Calculated properties

[r2SCAN and r2SCAN+rVV10] AgAlGeTe₄ (I-4, No. 82): maximum Pockels coefficient r_max = 10.7 pm/V, (n³r)_max = 348 pm/V, maximum electro-optic figure of merit n³r/ε (ε along the field) = 28.8 pm/V
[r²SCAN] Co2PtTe4 (Fd-3m): ω_p = 2.78 eV, rms band velocity at the Fermi level = 4.57 ×10⁵ m/s, ρλ = 32.8 ×10⁻¹⁶ Ω m²
[r²SCAN] SiGe(100) contacted by Re: interfacial energy γ = 1.24 J/m²
[r²SCAN] Y-Cr-Fe compound YCrFe₁₁ (Imm2, No. 44): electric field gradient V_zz at Y = 2.41 ×10²¹ V/m², Y quadrupolar asymmetry parameter η_Q = 0.36, electric field gradient V_zz at Cr = -2.90 ×10²¹ V/m², Cr quadrupolar asymmetry parameter η_Q = 0.66, Cr quadrupolar coupling constant C_Q (absolute value) = 10.5 MHz, frequency of the uppermost Cr NQR line = 5.63 MHz
[r2SCAN + spin-orbit coupling] C₃H₉AsN₆O₄ (P-1, No. 2): valence-band spin splitting = 0.00 meV, spin-splitting parameter α of the valence band = 0.00 eV Å, magnitude of the conduction-band spin splitting = 0.00 meV, spin-splitting coefficient α for conduction electrons = 0.00 eV Å
[r2SCAN+rVV10 shifted to the HSE06 gap] KInO (C2/m): refractive index at 589 nm for light polarized almost perpendicular to the bc plane = 2.52, principal index of refraction at λ = 589 nm with vibration direction 8° from c = 2.98, b-axis refractive index at 589 nm = 3.40
[r²SCAN] Ba-Ag-Sn compound BaAg₂Sn₂ (I4/mmm, No. 139): ΔE_f = -0.43 eV atom⁻¹
[r2SCAN+rVV10] FrRb₂Ag₃As₂ (francium rubidium silver arsenide) (R-3m, No. 166): electric field gradient V_zz at Fr = -9.77 ×10²¹ V/m², Fr quadrupolar asymmetry parameter η_Q = 0.00, electric field gradient V_zz at Rb = 2.21 ×10²¹ V/m², Rb quadrupolar asymmetry parameter η_Q = 0.00, Rb quadrupolar coupling constant C_Q (absolute value) = 7.13 MHz, frequency of the uppermost Rb NQR line = 3.57 MHz
[HSE06] LaAsTe (P4/nmm, No. 129): computed E_g (with SOC) = 0.00 eV
[PET-OMat-S (machine-learned potential)] Zn4TeSSe2 (Cm): bulk modulus B_0 = 53 GPa
[r2SCAN + spin-orbit coupling] BaYS₂F (P4/mmm, No. 123), positive charge carriers (holes): peak τ-scaled power factor σS²/τ at room temperature under the constraint abs(S) ≥ 100 μV K⁻¹ = 5.0 ×10¹⁰ W/(m K² s)
[r2SCAN+U+rVV10] FrMoBr6 (C2/c): electron mass parallel to the b-axis = 1.1 m_e, m_e* (19° from [100]) = 2.3 m_e, m_e* at 19° from the ab-plane normal = 3.7 m_e
[r²SCAN] La-Ru-Ag compound La₆RuAg₂ (P2₁/c, No. 14): 5d orbital population per La atom (occupied states) = 2.3, E_F-referenced center of mass of the occupied La 5d partial DOS = -1.33 eV, 4f orbital population per La atom (occupied states) = 0.1, E_F-referenced center of mass of the occupied La 4f partial DOS = -1.37 eV, 4d orbital population per Ru atom (occupied states) = 7.3, E_F-referenced center of mass of the occupied Ru 4d partial DOS = -2.23 eV
[PBEsol+DMFT] Co-Ag-Cu-Rh compound Co₂Ag₂CuRh (C2/m, No. 12): largest long-lived d-shell local moment in the paramagnetic state = 1.542 μB, maximum short-time (τ = 0) d-shell moment = 1.842 μB, m*/m_band = 3.642
[r²SCAN] LaYPd3 (Cmcm): wavelength of the reflectance dip = 660 nm, reflectivity at the dip = 43 %
[HISS] hcp Ar (P63/mmc), at 1 GPa: computed energy gap = 11.35 eV [lab value: Ar (solid) at ambient pressure: band gap 14.2 eV (ionization to conduction band bottom)]
[r2SCAN + spin-orbit coupling] calcium fluoride (Pnma, No. 62), conduction-band electrons: Seebeck coefficient at 900 K and a carrier concentration of 1e+18 cm⁻³ = -664 μV/K, Seebeck coefficient at 900 K and a carrier concentration of 1e+19 cm⁻³ = -467 μV/K, Seebeck coefficient at 900 K and a carrier concentration of 1e+20 cm⁻³ = -278 μV/K, Seebeck coefficient at 900 K and a carrier concentration of 1e+21 cm⁻³ = -116 μV/K
[PBEsol+D3] InAl₃P₃As (Pmm2, No. 25), with the lattice vectors of GaAl₃P₃As: computed direct gap E_g,dir = 1.375 eV
[r2SCAN+rVV10] Zn₂AuGaTe₄ (zinc gold gallium telluride) (I-42m, No. 121): bulk/shear modulus ratio = 2.37, compressional wave velocity = 3.61 km/s, S-wave velocity V_S = 1.88 km/s, v_m = 2.10 km/s, Θ_D = 204 K, theoretical minimum κ_L = 0.44 W/m·K
[TPSSh] Ca₂BiSbO₆ (R-3, No. 148), W_Sb center, 1 of 4 replaced (remark: doubtful: the moment doesn't fit the electron count, so bands are partly filled on this k-mesh): computed largest E_g near the Fermi energy = 2.252 eV, computed energy of the lowest unoccupied state relative to the highest occupied state = 0.000 eV, net magnetic moment of the simulation cell (spin only) = 0.500 μB, maximum local spin moment = 0.316 μB
[r²SCAN] Y5Ag4In (P4/mmm): L* value = 73, CIELAB a* = 4, b* value = 7, colour coordinate C* (CIELAB) = 8
[r²SCAN] Ti-Pt-Al compound TiPt₅Al (P4/mmm, No. 123): worst-axis resistivity scaling figure of merit ρ_0 × λ = 35.9 ×10⁻¹⁶ Ω m²
[r²SCAN] Au₂CdPbS₂Se₂ (Fmm2, No. 42), with the lattice vectors of Ag₂CdPbS₂Se₂ (remark: without LO-TO splitting): maximum zone-center phonon frequency (no LO-TO splitting) = 302 cm-1
[strained cells' stresses (r2SCAN+rVV10)] Sr₂Mg₂Sb₃ (strontium magnesium antimonide) (C2/m, No. 12): longitudinal elastic modulus (AMSET input) = 75 GPa